First-principles data

DFT-PBEsol run on rock-salt SbSn finished: unit-cell volume (8 atoms) = 224.4 Å³, volume per atom = 28.05 Å³
r²SCAN+rVV10 run on VCl3 in R-3 finished: volume of the unit cell (hexagonal axes) = 533.4 Å³, number of formula units Z = 6
WC run on Mg2SiTe4 in I-42m finished: unit cell volume = 462.8 Å³, number of formula units Z = 2
HSEsol run on Zr3FeZn2 in P4/mmm finished: unit cell volume (Z = 1) = 105.4 Å³, volume per atom = 17.57 Å³
DFT-r2SCAN run on Cs₂F₆HgYb in Fm-3m finished: unit cell volume (40 atoms) = 820.4 Å³
r²SCAN+U run on GeMnO₁₀Ti₃ in C2/m finished: unit-cell volume = 661.2 Å³, number of formula units Z = 4
PET-MAD-S 1.6 (machine-learned potential) run on CaHfSe₃ in Amm2 finished: unit-cell volume = 283.5 Å³, number of atoms in the cell = 10
DFT-r2SCAN run on BrNdS in P2₁/c finished: conventional cell volume (12 atoms) = 343.3 Å³
r²SCAN+rVV10 run on AlInSc₄Si₄ in P4/m finished: cell volume = 179.0 Å³, number of formula units Z = 1
N12 run on BiGaGe₂ in I-42d finished: volume of the unit cell = 442.3 Å³, number of formula units Z = 4
DFT-r2SCAN run on B2 CuTi in Pm-3m finished: cell volume V (Z = 1) = 28.51 Å³
r²SCAN+D3(BJ) run on NbS₄Sn in P-6m2 finished: unit cell volume = 126.0 Å³, number of atoms in the cell = 6
MACE-MPA-0 (machine-learned potential) run on O₄Rb₄Si in P-1 finished: unit cell volume (18 atoms) = 376.2 Å³
DFT-PBEsol run on TaNi2In in Fm-3m finished: unit cell volume = 227.0 Å³, number of atoms in the cell = 16
DFT-r2SCAN run on CaMoO₄ in I4₁/amd finished: unit cell volume = 357.4 Å³, number of atoms in the cell = 24
r²SCAN+D4 run on Br₃Cd₂Te in P2₁/c finished: conventional cell volume = 762.2 Å³, number of formula units Z = 4